Computed values

Crystal & Symmetry & System & Method & Lowest zone-center optical phonon frequency (negative if imaginary) [cm-1] \\
\hline
Ba2TlTaO6 & Fm-3m & -0.8% uniaxial strain along [001] & HSE06 & -92.54 \\